Computed values

Ir₄Pd (I4/m, #87) by PBEsol+DMFT -> Sommerfeld constant 13.105 mJ/(mol K²)
SrMn₂Sb₂ (P3̄m1, #164) by r2SCAN+rVV10 -> heat capacity at constant volume (50 K) 51.5 J/(mol K), heat capacity at constant volume (100 K) 93.5 J/(mol K), heat capacity at constant volume (200 K) 115.5 J/(mol K), heat capacity at constant volume (298 K) 120.5 J/(mol K), heat capacity at constant volume (600 K) 123.5 J/(mol K), heat capacity at constant volume (1000 K) 124.5 J/(mol K)
CaNiSb (I41md) by DFT (r2SCAN) -> energy above the convex hull 46 meV atom⁻¹, crystal binding energy relative to isolated atoms 3.80 eV/atom, electronic DOS g(EF) 0.47 per eV per atom, unrenormalised electronic heat capacity coefficient 3.30 mJ/(mol K²), crystal density 5.39 g/cm³, formation energy with SOC -0.701 eV/atom
RbPO₂F₂ (Pnma, #62) by DFT (r2SCAN) -> S_vib(50 K) 36.0 J/(mol K), S_vib(100 K) 78.0 J/(mol K), S_vib(200 K) 135.0 J/(mol K), S_vib(298 K) 175.2 J/(mol K), S_vib(600 K) 261.0 J/(mol K), S_vib(1000 K) 331.8 J/(mol K)